Calculated properties

r²SCAN predicts that the Ni-Al compound Ni₃Al₄ in #166 has a N(E) within ~0.2 eV of EF of 0.466 states/eV per atom.

optB88-vdW gives calcium thallium arsenide (CaTl₂As₂) in #194 a N(E) within ~0.2 eV of EF of 0.147 states/eV per atom.

r²SCAN predicts that gadolinium scandium oxide (Gd₃ScO) in #221 (+2.4% biaxial strain in the (001) plane, other dimensions held) (remark: not the ground state) has a N(E) within ~0.2 eV of EF of 0.699 states/eV per atom, a spin polarisation in the vicinity of the Fermi level of 22.67 %, a maximum site-projected spin moment of 7.293 μ_B, a strain energy per atom of 10.84 meV per atom and an average in-plane stress (σxx + σyy)/2 (tensile > 0) of 3.024 GPa.

r2SCAN+D3(BJ) gives NbZr2S3Te3 in Cm a N(E) within ~0.2 eV of EF of 0.463 states/eV per atom.

r²SCAN predicts that barium titanium selenide (BaTiSe₃) in #194 (-1% uniaxial strain along [0001]) (remark: doubtful) has a N(E) within ~0.2 eV of EF of 0.299 states/eV per atom.

HSE06 gives hafnium zirconium nitride (HfZrN) in #156 a N(E) within ~0.2 eV of EF of 0.595 states/eV per atom and a Fermi-surface average of vF of 3.761 10⁵ m/s.

r²SCAN gives the Mo-Rh compound Mo₂Rh in #67 a N(E) within ~0.2 eV of EF of 0.715 states/eV per atom, a free-carrier plasma energy averaged over all directions of 6.121 eV and a ρ0λ averaged over transport directions of 8.195 10⁻¹⁶ Ω m².

LDA gives ordered Zr₀.₅Ti₀.₅N in #123 a N(E) within ~0.2 eV of EF of 0.400 states/eV per atom, a Fermi-surface average of vF of 7.464 10⁵ m/s and an energy per atom referenced to the P6̄m2 structure of -46.39 meV per atom.

PBEsol+SOC gives magnesium lanthanum cobalt oxide (MgLa₂CoO₆) in #148 (+1.6% uniaxial strain along [0001], other dimensions held) a N(E) within ~0.2 eV of EF of 0.563 states/eV per atom, a maximum site-projected spin moment of 0.750 μ_B and a maximum absolute local orbital moment of 0.079 μ_B.

PBEsol gives ordered Hf₀.₅Zr₁.₅N(010) surface in #38 (7.6 Å film) a N(E) within ~0.2 eV of EF of 0.743 states/eV per atom.

HISS predicts that CoPd8 in I4/mmm has a N(E) within ~0.2 eV of EF of 0.384 states/eV per atom, a spin polarisation in the vicinity of the Fermi level of -56.54 % and a maximum site-projected spin moment of 2.634 μ_B.

PBEsol gives the Pt-Co-Ni compound PtCo₃Ni in #160 (+1.5% uniaxial strain along [010], other dimensions held) a N(E) within ~0.2 eV of EF of 1.151 states/eV per atom, a spin polarisation in the vicinity of the Fermi level of -71.93 %, a maximum site-projected spin moment of 1.814 μ_B, a strain energy per atom of 3.433 meV per atom and a σ_uniaxial (tensile > 0) of 6.189 GPa.

PBEsol predicts that the Mo-Al compound Mo₃Al in #225 has a N(E) within ~0.2 eV of EF of 0.820 states/eV per atom and a Fermi-surface average of vF of 4.444 10⁵ m/s.

r²SCAN predicts that lanthanum scandium zinc nitride (LaSc₂ZnN) in #123 has a N(E) within ~0.2 eV of EF of 0.761 states/eV per atom, a shear modulus (VRH average) of 51.42 GPa, a Young's modulus E in the Hill approximation of 129.0 GPa, an elastic constant C11 of 158.9 GPa, an elastic constant C12 of 76.35 GPa and an elastic constant C13 of 32.93 GPa.

r²SCAN predicts that the Sr-Ag-Au-Bi compound Sr₂AgAuBi₂ in #115 (-2% uniaxial strain along [100]) (remark: doubtful: the k-mesh, or the interpolation on it, may be too coarse) has a N(E) within ~0.2 eV of EF of 0.053 states/eV per atom.

BEEF-vdW predicts that Ti₂CrIr₂NiGa₂ in #115 has a N(E) within ~0.2 eV of EF of 0.559 states/eV per atom, a spin polarisation in the vicinity of the Fermi level of -25.39 % and a maximum site-projected spin moment of 1.649 μ_B.

HISS+SOC gives a (001) film of La3Ga2Ge4 (about 8 Å thick (on the ordered crystal's own axes)) a N(E) within ~0.2 eV of EF of 0.353 states/eV per atom.

PBEsol gives PtAg in R-3m a N(E) within ~0.2 eV of EF of 0.716 states/eV per atom and a Fermi-surface average of vF of 5.046 10⁵ m/s.

r²SCAN predicts that the La-Ru-Co compound La₂Ru₃Co in #166 has a N(E) within ~0.2 eV of EF of 0.813 states/eV per atom, a spin polarisation in the vicinity of the Fermi level of -29.34 % and a maximum site-projected spin moment of 1.688 μ_B.

PBEsol gives the W-Ir-Ni compound W₂IrNi in #123 a N(E) within ~0.2 eV of EF of 0.843 states/eV per atom, a Fermi-surface average of vF of 4.048 10⁵ m/s, a shear modulus (VRH average) of 150.4 GPa, a Young's modulus E in the Hill approximation of 390.0 GPa, an elastic constant C11 of 616.3 GPa and an elastic constant C12 of 115.6 GPa.

LDA predicts that VMoNbS6 in Cm has a N(E) within ~0.2 eV of EF of 0.428 states/eV per atom.

MS2 gives the Cu-Al compound Cu₂Al₇ in #162 (remark: doubtful) a N(E) within ~0.2 eV of EF of 0.316 states/eV per atom.

HSE06 gives the Sc-Ru-Ga compound Sc₃Ru₂Ga in #123 a N(E) within ~0.2 eV of EF of 0.357 states/eV per atom, a shear modulus (VRH average) of 66.73 GPa, a Young's modulus E in the Hill approximation of 169.8 GPa, an elastic constant C11 of 229.8 GPa, an elastic constant C12 of 72.99 GPa and an elastic constant C13 of 84.33 GPa.

TM gives ZrTiSe3Te in Cm a N(E) within ~0.2 eV of EF of 0.211 states/eV per atom.

r²SCAN gives the Ti-Sn-Bi compound Ti₆SnBi₂ in #189 (remark: doubtful: the average over energy may be far from the value at the Fermi level itself, and can even change the other way) a N(E) within ~0.2 eV of EF of 0.705 states/eV per atom.

HSE12+SOC predicts that calcium gallium silicide (CaGaSi) in #47 has a N(E) within ~0.2 eV of EF of 0.266 states/eV per atom.

OFR2 predicts that HfFe5 in F-43m (+3.6% uniaxial strain along [110], other dimensions held) has a N(E) within ~0.2 eV of EF of 0.545 states/eV per atom, a spin polarisation in the vicinity of the Fermi level of -19.90 % and a maximum site-projected spin moment of 2.967 μ_B.

PBEsol predicts that the Nb-Rh-Al compound NbRh₂Al in #123 has a N(E) within ~0.2 eV of EF of 0.540 states/eV per atom, a Fermi-surface average of vF of 5.739 10⁵ m/s, a shear modulus (VRH average) of 113.8 GPa, a Young's modulus E in the Hill approximation of 292.9 GPa, an elastic constant C11 of 395.2 GPa and an elastic constant C12 of 119.5 GPa.

PBEsol gives perovskite SrVO₃ a N(E) within ~0.2 eV of EF of 0.321 states/eV per atom and a spin polarisation in the vicinity of the Fermi level of 10.67 %.

HSE06 predicts that the (110) facet of Mn-Fe-Pt-Pd compound MnFe₃PtPd in #25 (4.3 Å film) has a N(E) within ~0.2 eV of EF of 0.357 states/eV per atom, a spin polarisation in the vicinity of the Fermi level of -22.48 % and a maximum site-projected spin moment of 4.304 μ_B.

PBEsol gives molybdenum ruthenium aluminum nitride (Mo₄RuAlN₂) in #187 (on the lattice of Ti4RuAlN2) a N(E) within ~0.2 eV of EF of 0.839 states/eV per atom.

PBEsol predicts that the (110) facet of Nb-W-Mo compound NbW₂Mo₄ in #107 (11.1 Å film) (remark: doubtful) has a N(E) within ~0.2 eV of EF of 0.735 states/eV per atom.